* Al3Fe7 (space group C2/m, monoclinic): DFT (r2SCAN) elastic constant (C11) 277 GPa, elastic constant (C12) 141 GPa, elastic constant (C13) 52.9 GPa, elastic constant (C22) 174 GPa, elastic constant (C23) 127 GPa, elastic constant (C33) 269 GPa
* Ba4MnO8Ru (space group Cmmm, orthorhombic): r²SCAN+U elastic constant (C44) 40.5 GPa, elastic constant (C55) 7.7 GPa, elastic constant (C66) 40.4 GPa
* IrPdY2 (space group Fm-3m, cubic): DFT (r2SCAN) elastic constant (C11) 170 GPa, elastic constant (C12) 91.9 GPa, elastic constant (C44) 42.5 GPa
* Mo4NbTa (space group Cmmm, orthorhombic): DFT (r2SCAN) elastic constant (C44) 92.9 GPa, elastic constant (C55) 148 GPa, elastic constant (C66) 93.7 GPa
* alpha-PdSn2: DFT (r2SCAN) elastic constant (C11) 151 GPa, elastic constant (C12) 73.9 GPa, elastic constant (C13) 59.7 GPa, elastic constant (C33) 143 GPa, elastic constant (C44) 21.4 GPa, elastic constant (C66) 32.7 GPa
* La2Cu2O5 (space group C2/m): DFT (r2SCAN) elastic constant (C11) 206 GPa, elastic constant (C12) 99.2 GPa, elastic constant (C13) 111 GPa, elastic constant (C22) 239 GPa, elastic constant (C23) 82.9 GPa, elastic constant (C33) 163 GPa
* LaP3O9·3H2O (space group P-6): DFT (r2SCAN) elastic constant (C11) 63.6 GPa, elastic constant (C12) 8.8 GPa, elastic constant (C13) 40.7 GPa, elastic constant (C33) 145 GPa, elastic constant (C44) 15.6 GPa
* CrInSe4Zn (space group Imma, orthorhombic): DFT (r2SCAN) elastic constant (C11) 119 GPa, elastic constant (C12) 33.9 GPa, elastic constant (C13) 53.7 GPa, elastic constant (C22) 116 GPa, elastic constant (C23) 56.4 GPa, elastic constant (C33) 103 GPa